Simulation summary

| Formula | Space group | Theory | Result |
|---|---|---|---|
| C14H8Cl2N2O | P-1 | r2SCAN+rVV10 | hole mass (along a) 1.2 m_e; hole mass (at 22° from b) 34 m_e |
| ordered AlAs0.8Sb0.2 | I-4 | DFT (LDA) | hole mass (harmonic mean over directions) 0.214 m_e |
| AuTe2I | Pmma | HSE06+SOC | undoped Seebeck coefficient (a, 300 K) -56 μV/K; undoped Seebeck coefficient (a, 600 K) -86 μV/K; undoped Seebeck coefficient (a, 900 K) -88 μV/K; undoped Seebeck coefficient (b, 300 K) 33 μV/K; undoped Seebeck coefficient (b, 600 K) 59 μV/K; undoped Seebeck coefficient (b, 900 K) 68 μV/K |
| AuSbSe2 | R-3m | r2SCAN+rVV10 shifted to the HSE06 gap | theoretical onset above band gap 0.97 eV; onset of direct absorption at 10 per μm 2.05 eV; direct absorption at 589 nm 13 per μm; efficiency of an ideal solar cell 0.5 μm thick by direct absorption 9.4 % |
| TaMoNiGa5 | Pmm2 | DFT-PBEsol | volume 14.5 Å³ per atom |
| LaZn4 | Cmcm | DFT-r2SCAN | electrons per atom (filled shells, La 5d) 2.9; band centre from the Fermi level (filled shells, La 5d) -1.83 eV; electrons per atom (filled shells, La 4f) 0.2; band centre from the Fermi level (filled shells, La 4f) -1.35 eV; electrons per atom (filled shells, Zn 3d) 10; band centre from the Fermi level (filled shells, Zn 3d) -7.26 eV |
| BaCaTaN3 | P21 | DFT-r2SCAN | volume 18.9 Å³ per atom |
| RbNaMnBr4 | P21/m | r2SCAN+U+rVV10 shifted to the HSE06 gap | refractive index at long wavelengths 1.72; electronic permittivity 2.97; refractive index at 589 nm 1.75; birefringence at long wavelengths 0.018; birefringence at 589 nm 0.019; Abbe number 32 |